With r²SCAN, we obtain for CoGa$_2$Hf$_6$(11$\bar{2}$0) surface [No. 189] (2 Hf termination above CoGa$_2$ and, on the other side, Hf termination above 2 Hf) an average surface formation energy of 1.89 J/m2 and a mean tensile surface stress τ (in-plane average) of 1.2 N/m.